First-principles data

We ran HSE06 hybrid DFT on Zr substituting for La (Zr_{La}) in orthorhombic LaO3Sc (Pnma, no. 62) and found that its (+1/0) thermodynamic transition level above the valence band edge is 5.03 eV, its (+1/0) thermodynamic transition level below the conduction band edge is 0.82 eV, its (0/−1) thermodynamic transition level above the valence band edge is 5.64 eV and its (0/−1) thermodynamic transition level below the conduction band edge is 0.21 eV.
When C vacancy in Rb2(C6HO4Cl2)2(C6H2O4Cl2)·6H2O (P-1) is calculated with DD-RSH-CAM, the (+1/0) thermodynamic transition level above the valence band edge is 1.18 eV and the (+1/0) thermodynamic transition level below the conduction band edge is 2.10 eV.
When Zn substituting for Mg (Zn_{Mg}) in MgSO4·H2O (C2/c, no. 15) is calculated with r2SCAN with HSE06 band edges, the (0/−2) thermodynamic transition level above the valence band edge is 7.11 eV and the (0/−2) thermodynamic transition level below the conduction band edge is 0.56 eV.
We ran r2SCAN with HSE06 band edges on an O vacancy (V_{O}) in gamma-Ca2GeO4 (8d site (0.16, 0.54, 0.28)) (remark: further charges may be stable) and found that its (+2/0) thermodynamic transition level above the valence band edge is 2.57 eV and its (+2/0) thermodynamic transition level below the conduction band edge is 2.89 eV.
When F substituting for Se (F_{Se}) in Ag2AlGaSe4 (I-4, no. 82) is calculated with r2SCAN+rVV10 with HSE06 band edges, the (+1/−1) thermodynamic transition level above the valence band edge is 1.09 eV and the (+1/−1) thermodynamic transition level below the conduction band edge is 0.79 eV.
When a Te vacancy (V_{Te}) in Hf2S6Te (C2/m, no. 12) is calculated with HSE06 hybrid DFT, the (+2/0) thermodynamic transition level above the valence band edge is 0.84 eV, the (+2/0) thermodynamic transition level below the conduction band edge is 0.91 eV, the (0/−2) thermodynamic transition level above the valence band edge is 0.97 eV, the (0/−2) thermodynamic transition level below the conduction band edge is 0.79 eV, the (−2/−4) thermodynamic transition level above the valence band edge is 1.36 eV and the (−2/−4) thermodynamic transition level below the conduction band edge is 0.40 eV.
When the Y-N pair (Y_{Zr}–N_{O}) in monoclinic O2Zr is calculated with HSE06 hybrid DFT, the (+4/+3) thermodynamic transition level above the valence band edge is 0.95 eV, the (+4/+3) thermodynamic transition level below the conduction band edge is 4.26 eV, the (+3/+1) thermodynamic transition level above the valence band edge is 1.69 eV, the (+3/+1) thermodynamic transition level below the conduction band edge is 3.51 eV, the (+1/−2) thermodynamic transition level above the valence band edge is 2.12 eV and the (+1/−2) thermodynamic transition level below the conduction band edge is 3.09 eV.
We ran r2SCAN with HSE06 band edges on Mg on Cu's site in Y3CuSiS7 (P63) (remark: further charges may be stable) and found that its (+1/0) thermodynamic transition level above the valence band edge is 2.71 eV and its (+1/0) thermodynamic transition level below the conduction band edge is 0.04 eV.
We ran HSE06 hybrid DFT on Ag substituting for Hf (Ag_{Hf}) in HfSiO glass (atomic ratio Hf:Si:O = 16.7:16.7:66.7) (arithmetic mean over sites) (remark: this method failed its lab check; a learned potential made the glass) and found that its (0/−1) thermodynamic transition level above the valence band edge is 1.53 eV, its (0/−1) thermodynamic transition level below the conduction band edge is 4.41 eV, its (−1/−2) thermodynamic transition level above the valence band edge is 2.01 eV, its (−1/−2) thermodynamic transition level below the conduction band edge is 3.93 eV, its (−2/−3) thermodynamic transition level above the valence band edge is 2.27 eV and its (−2/−3) thermodynamic transition level below the conduction band edge is 3.67 eV.
We ran r2SCAN+rVV10 with HSE06 band edges on Mg on In's site in AgZn2InTe4 (I-42m) and found that its (0/−1) thermodynamic transition level above the valence band edge is 0.05 eV and its (0/−1) thermodynamic transition level below the conduction band edge is 1.48 eV.
We ran HSE06 hybrid DFT on B substituting for N (B_{N}) in wurtzite AlN (P6_3mc, no. 186) and found that its (+4/+3) thermodynamic transition level above the valence band edge is 1.23 eV, its (+4/+3) thermodynamic transition level below the conduction band edge is 4.37 eV, its (+1/0) thermodynamic transition level above the valence band edge is 2.00 eV, its (+1/0) thermodynamic transition level below the conduction band edge is 3.60 eV, its (0/−1) thermodynamic transition level above the valence band edge is 2.87 eV and its (0/−1) thermodynamic transition level below the conduction band edge is 2.73 eV.
We ran HSE06 hybrid DFT on Os substituting for Hf (Os_{Hf}) in HfSiNO glass (atomic ratio Hf:Si:N:O = 18.2:18.2:18.2:45.5) (arithmetic mean over sites) (remark: this method failed its lab check in oxides; a learned potential made the glass) and found that its (−1/−2) thermodynamic transition level above the valence band edge is 3.06 eV, its (−1/−2) thermodynamic transition level below the conduction band edge is 1.32 eV, its (+2/0) thermodynamic transition level above the valence band edge is 1.50 eV, its (+2/0) thermodynamic transition level below the conduction band edge is 2.88 eV, its (0/−2) thermodynamic transition level above the valence band edge is 2.78 eV and its (0/−2) thermodynamic transition level below the conduction band edge is 1.60 eV.
When antisite Cu on the vanadium sublattice (Cu_{V}) in ilmenite-type CuO3V (R-3, no. 148) is calculated with r2SCAN with HSE06 band edges (remark: further charges may be stable), the (−1/−2) thermodynamic transition level above the valence band edge is 0.14 eV, the (−1/−2) thermodynamic transition level below the conduction band edge is 1.31 eV, the (−2/−3) thermodynamic transition level above the valence band edge is 0.99 eV, the (−2/−3) thermodynamic transition level below the conduction band edge is 0.46 eV, the (−3/−4) thermodynamic transition level above the valence band edge is 1.25 eV and the (−3/−4) thermodynamic transition level below the conduction band edge is 0.21 eV.
When a Si vacancy (V_{Si}) in 21R-CSi (3a site at (0, 0, 0.62)) is calculated with r2SCAN with HSE06 band edges, the (+2/+1) thermodynamic transition level above the valence band edge is 1.50 eV, the (+2/+1) thermodynamic transition level below the conduction band edge is 1.23 eV, the (+1/−1) thermodynamic transition level above the valence band edge is 1.77 eV, the (+1/−1) thermodynamic transition level below the conduction band edge is 0.96 eV, the (−1/−2) thermodynamic transition level above the valence band edge is 2.46 eV and the (−1/−2) thermodynamic transition level below the conduction band edge is 0.27 eV.
When Al on Y's site next to Zr on Y's site in cubic Y2O3 (Ia-3) is calculated with HSE06 hybrid DFT, the (+2/+1) thermodynamic transition level above the valence band edge is 0.66 eV, the (+2/+1) thermodynamic transition level below the conduction band edge is 5.00 eV, the (+1/0) thermodynamic transition level above the valence band edge is 5.03 eV, the (+1/0) thermodynamic transition level below the conduction band edge is 0.62 eV, the (0/−1) thermodynamic transition level above the valence band edge is 5.32 eV and the (0/−1) thermodynamic transition level below the conduction band edge is 0.34 eV.
When Br substituting for S (Br_{S}) in HK2S4SbZn (P-1, no. 2) (lattice site 2i, frac. coords [0.01, 0.8, 0.29]) is calculated with r2SCAN with HSE06 band edges, the (+1/0) thermodynamic transition level above the valence band edge is 1.99 eV, the (+1/0) thermodynamic transition level below the conduction band edge is 1.70 eV, the (0/−1) thermodynamic transition level above the valence band edge is 2.34 eV and the (0/−1) thermodynamic transition level below the conduction band edge is 1.35 eV.